Simulation summary

rVV10 gives a sheet of orthorhombic GeSSe3Zr in #36 (1L) a cleaving energy of 0.42 J/m2. r2SCAN+rVV10 predicts that hexagonal PaRbTe3 in #194 has an inverse volume compressibility of 16.8 GPa. r²SCAN gives orthorhombic BHf in #63 a Hf 5d orbital occupancy per atom of 2.9, a Hf 5d-band center vs. EF (occupied states) of -2.31 eV, a B 2p orbital occupancy per atom of 2.6 and a B 2p-band center vs. EF (occupied states) of -3.35 eV. r²SCAN predicts that Pt4AuZn5 in P4/mmm has a R(450 nm) of 48 %, a R(550 nm) of 58 %, a R(633 nm) of 64 % and a R(650 nm) of 64 %. r2SCAN+U shifted to the HSE06 gap gives triclinic Li6O12V5 in #1 a theoretical blueshift of the absorption onset from the bandgap of 0.21 eV, a direct optical absorption onset E_onset at 10 μm⁻¹ of 1.52 eV, an α at 589 nm (direct transitions only) of 19 per μm and a limiting efficiency of a 0.5-micrometre-thick solar cell based on the direct absorption spectrum of 26.3 %. DFT-LDA gives InGa2AlAs4 in C2/m an average DOS within approximately ±0.2 eV of the Fermi level of 0.375 states/eV per atom. r2SCAN+rVV10 gives hexagonal LiPd(10-10) on top of cubic AlAs(110) (remark: this method failed a lab check: work of separation) a work of separation W_sep of 2.07 J/m2. HSE predicts that triclinic Ag2Cl6MnNa in #1 has a theoretical smallest direct gap of 0.45 eV. r²SCAN gives FeNi/SiGe(110) an areal energy density of the interface of 1.76 J/m2. r2SCAN+U+rVV10 gives RbCuMoBr6 in C2 a convex hull distance ΔE_hull of 58 meV atom⁻¹ and a density of 4.09 g/cm³. r2SCAN+U predicts that orthorhombic CoO4PdZn in #74 (temp. 300 K) has an a-axis κph within one 100 nm crystallite of 8.5 W/mK, a κL ∥ b (within one 100 nm grain) of 13 W/mK and a lattice contribution to the thermal conductivity along c within one grain of size 100 nm of 8.3 W/mK. GGA-PBEsol predicts that WRuCu in I4mm has a formation energy per atom of 0.19 eV per atom. r2SCAN+rVV10 shifted to the HSE06 gap gives orthorhombic Ba3P4 in #43 an index of refraction for a-polarized light (589 nm) of 3.95, a refractive index for 589 nm light polarised parallel to the b-axis of 3.05 and an index of refraction for c-polarized light (589 nm) of 3.01. r2SCAN+rVV10 gives Tl3Sc3ZrTe8 in R-3m a main component Vzz of the EFG tensor at Tl of -5.31 ×10²¹ V/m², a thallium electric field gradient (EFG) asymmetry parameter of 0.09, a main component Vzz of the EFG tensor at Sc of -0.75 ×10²¹ V/m², a scandium electric field gradient (EFG) asymmetry parameter of 0.71, an unsigned quadrupole coupling constant (QCC) of Sc of 3.97 MHz and a position of the highest-frequency peak in the scandium NQR spectrum of 0.805 MHz. r²SCAN predicts that the orthorhombic BCuS2 (130) surface in #21 (remark: may be polar) has a γ_surf of 0.43 J/m2. r2SCAN+U predicts that orthorhombic F8Li4U in #62 has a 11 component of the elastic stiffness tensor in Voigt notation of 94.4 GPa, a 12 component of the elastic stiffness tensor in Voigt notation of 52.5 GPa, a 13 component of the elastic stiffness tensor in Voigt notation of 34.3 GPa, a 22 component of the elastic stiffness tensor in Voigt notation of 117 GPa, a 23 component of the elastic stiffness tensor in Voigt notation of 37.6 GPa and a 33 component of the elastic stiffness tensor in Voigt notation of 91.0 GPa.